Simulation summary

VBiSr₂O₆ in Cmc2₁, orthorhombic, T = 300 K by r2SCAN → ω at 50% κph accumulation 41 cm⁻¹, ω at 90% κph accumulation 316 cm⁻¹
Li4P2S6 in P-3m1, at 300 K by r2SCAN → ω at 50% κph accumulation 56 cm⁻¹, ω at 90% κph accumulation 172 cm⁻¹
Ni₂SrTeO₆ in R3, rhombohedral, T = 600 K by r2SCAN+U → ω at 50% κph accumulation 57 cm⁻¹, ω at 90% κph accumulation 140 cm⁻¹
UMnSr₂O₆ in P2₁/c, monoclinic, T = 600 K by r2SCAN+U → ω at 50% κph accumulation 55 cm⁻¹, ω at 90% κph accumulation 462 cm⁻¹